Within rev-vdW-DF2, Zr4SiC5 (R3m) is found to have a cell volume V (hexagonal axes) of 450.2 Å³ and a number of atoms in the cell of 30. rhombohedral NpLi₂NaBr₆ (R3, rhombohedral) was studied in r2SCAN+rVV10, where its unit cell volume (hexagonal axes) equals 831.9 Å³, its number of formula units Z equals 3 and its volume per atom equals 27.73 Å³. tetragonal In₅CoYb (P4/mmm, tetragonal) was studied in DFT-r2SCAN, where its volume of the unit cell (7 atoms) equals 153.3 Å³. Within DFT-PBEsol, antifluorite K₂Se is found to have a volume of the unit cell of 442.2 Å³ and a number of atoms in the cell of 12. orthorhombic GaNb₅ (Cmmm, orthorhombic) was studied in DFT-r2SCAN, where its conventional cell volume equals 209.8 Å³ and its number of formula units Z equals 2. monoclinic ZnBa₂O₂Cl₂ (C2/m, monoclinic) was studied in DFT-PBEsol, where its unit-cell volume equals 314.4 Å³ and its number of atoms in the cell equals 14. Within DFT-PBE, cubic Mo₂TaNb (Fm3̄m, cubic) is found to have a volume of the conventional unit cell (16 atoms) of 269.1 Å³ and a volume per atom of 16.82 Å³. hexagonal YSrSi₄N₇ (P6₃mc, hexagonal) was studied in DFT-r2SCAN, where its unit cell volume (26 atoms) equals 307.6 Å³. triclinic SnBe₈Mg₃Te₁₂ (P1, triclinic) was studied in HSEsol, where its cell volume equals 612.2 Å³, its number of atoms in the cell equals 24 and its volume per atom equals 25.51 Å³. Within PET-OMAD-S (machine-learned potential), tetragonal Ru₃Hf₅ (P4/mmm, tetragonal) is found to have a cell volume V of 141.4 Å³ and a number of formula units Z of 1. Within SevenNet-l3i5 (machine-learned potential), Ba2Ca2TiRuO8 (Amm2) is found to have a volume of the conventional unit cell (28 atoms) of 403.5 Å³. orthorhombic Sn₂Sr₈NaKSe₆S₂ (Pmmn, orthorhombic) was studied in DFT-r2SCAN, where its cell volume equals 2510 Å³ and its number of atoms in the cell equals 80. orthorhombic AgBC₄P₂N₂ (Cmm2, orthorhombic) was studied in DFT-HSE06, where its unit cell volume (20 atoms) equals 459.0 Å³. tetragonal HgLaAsO (P4/nmm, tetragonal) was studied in SCAN+rVV10, where its unit cell volume equals 162.4 Å³ and its number of atoms in the cell equals 8. Within PET-OMAD-S (machine-learned potential), monoclinic Rh₂IrVY₂ (C2/m, monoclinic) is found to have a volume of the conventional unit cell of 206.8 Å³, a number of atoms in the cell of 12 and a volume per atom of 17.23 Å³. K6ZnSe4 (P63mc) was studied in DFT-r2SCAN, where its cell volume equals 708.6 Å³, its number of formula units Z equals 2 and its volume per atom equals 32.21 Å³. Within DFT-PBEsol, Mg3ZnO4 (P-43m) is found to have a unit cell volume (8 atoms) of 95.02 Å³ and a volume per atom of 11.88 Å³. Within DFT-PBE, hexagonal NbTa₂N₃ (P6̄2m, hexagonal) is found to have a conventional cell volume of 65.58 Å³ and a number of atoms in the cell of 6. Within DFT-HSE06, tetragonal PtMo₂Ti₃ (P4/mmm, tetragonal) is found to have a cell volume V (6 atoms) of 93.04 Å³. Within DFT-PBEsol, cubic MnInF₄ (P4̄3m, cubic) is found to have a unit cell volume of 108.2 Å³ and a number of atoms in the cell of 6. Within DFT-PBEsol, orthorhombic Zn₃NiGd₂ (Pmm2, orthorhombic) is found to have a cell volume of 113.2 Å³ and a number of formula units Z of 1. Nb3W (Fm-3m) was studied in DFT-r2SCAN, where its unit cell volume equals 277.6 Å³, its number of atoms in the cell equals 16 and its volume per atom equals 17.35 Å³. Within DFT-r2SCAN, cubic Zr₃ScO₄ (Pm3̄m, cubic) is found to have a volume of the conventional unit cell (Z = 1) of 93.92 Å³ and a volume per atom of 11.74 Å³. Within DFT-PBEsol, orthorhombic PtWGe (Pnma, orthorhombic) is found to have a volume of the conventional unit cell of 180.2 Å³, a number of formula units Z of 4 and a volume per atom of 15.02 Å³. Within SevenNet-0 (machine-learned potential), orthorhombic Bi₂Sb₂SeTe₅ (Imm2, orthorhombic) is found to have a unit cell volume of 656.0 Å³ and a number of formula units Z of 2. Within r2SCANh, trigonal CaSiN₂ (P3₁21, trigonal) is found to have a conventional cell volume of 145.6 Å³ and a number of atoms in the cell of 12. Within DFT-PBE, tetragonal FeKS₂ (I4̄2d, tetragonal) is found to have a cell volume V of 411.7 Å³, a number of formula units Z of 4 and a volume per atom of 25.73 Å³. monoclinic AlMnCl₅ (C2/c, monoclinic) was studied in r2SCAN+U+rVV10, where its volume of the conventional unit cell equals 724.4 Å³ and its number of atoms in the cell equals 28. trigonal PbAs₂O₆ (P3̄1m, trigonal) was studied in DFT-r2SCAN, where its conventional cell volume equals 114.5 Å³ and its number of formula units Z equals 1. rhombohedral Ga₆BAs₇ (R3m, rhombohedral) was studied in revPBE0, where its volume of the conventional unit cell (hexagonal axes, 42 atoms) equals 917.9 Å³ and its volume per atom equals 21.86 Å³. MgCdZn2O4 (Cmmm) was studied in DFT-PBEsol, where its volume of the unit cell (16 atoms) equals 166.9 Å³. Within PET-OMAD-S (machine-learned potential), monoclinic Al₄Ti₈CN₃ (P2/m, monoclinic) is found to have a cell volume of 208.6 Å³ and a number of formula units Z of 1.